CrMoF5 (space group P21/c) by HSE06 → computed Eg^dir 3.98 eV
NaHgCl3 (space group Pnma) by HSE06 → computed Eg^dir 4.11 eV
DyTm5N6 (space group C2/m) by HSE06 (remark: 4f levels left out) → computed Eg^dir 1.50 eV
BeCo2S4 (space group Fd-3m) by HSE06 → computed Eg^dir 2.19 eV
Na2OsF6 (space group P-31m) by HSE06 → computed Eg^dir 2.29 eV
Na2Cd2IrO6 (space group C2/m) by r²SCAN → computed Eg^dir 0.70 eV, computed band gap including spin-orbit coupling 0.48 eV
K2Li4SbP (space group Pmm2) by HSE06 → computed Eg^dir 1.33 eV, computed band gap including spin-orbit coupling 1.31 eV, computed spin-orbit-corrected direct band-gap energy 1.31 eV
Rb3AcV2O8 (space group P-3m1) by HSE06 → computed Eg^dir 5.20 eV, computed band gap including spin-orbit coupling 5.12 eV, computed spin-orbit-corrected direct band-gap energy 5.12 eV
Sr6N2Te3 (space group I4/mmm) by HSE06 → computed Eg^dir 1.63 eV, computed band gap including spin-orbit coupling 1.59 eV, computed spin-orbit-corrected direct band-gap energy 1.59 eV
Y2MnS4 (space group Cmc21) by HSE06 → computed Eg^dir 2.24 eV, computed band gap including spin-orbit coupling 2.06 eV
Ba2ZrS4 (space group I4/mmm) by GW (G0W0 from r²SCAN) → computed Eg^dir 1.97 eV, quasiparticle weight at the valence band maximum 0.74, QP weight at the CBM 0.77, computed band gap including spin-orbit coupling 1.77 eV, computed spin-orbit-corrected direct band-gap energy 1.93 eV
K2NaIrH6 (space group Fm-3m) by HSE06 → computed Eg^dir 3.89 eV, computed band gap including spin-orbit coupling 3.53 eV, computed spin-orbit-corrected direct band-gap energy 3.55 eV